Simulation summary

Task: estimate the HSE06 + spin-orbit coupling result for InAs0.6875P0.3125/Hg0.25Zn0.75Te on GaSb(110).
Answer: barrier height for holes going from InAs0.6875P0.3125 to Hg0.25Zn0.75Te -0.194 eV, calculated bandgap of InAs0.6875P0.3125 0.421 eV and calculated bandgap of Hg0.25Zn0.75Te 1.288 eV

Task: estimate the r2SCAN result for monoclinic TlCoRhSe3 [P2_1/m, No. 11].
Answer: net magnetic moment μ 0.00 Bohr magnetons per atom

Task: estimate the r2SCAN result for tetragonal ZrFeSi [P4/nmm, No. 129].
Answer: main component Vzz of the EFG tensor at Si 0.23 ×10²¹ V/m² and silicon electric field gradient (EFG) asymmetry parameter 0.00

Task: estimate the HSE06 result for Na2MgSn2S6 [C2/m].
Answer: calculated Eg^dir 2.85 eV, calculated Eg^SOC 2.58 eV and calculated smallest direct gap including spin–orbit coupling (SOC) 2.85 eV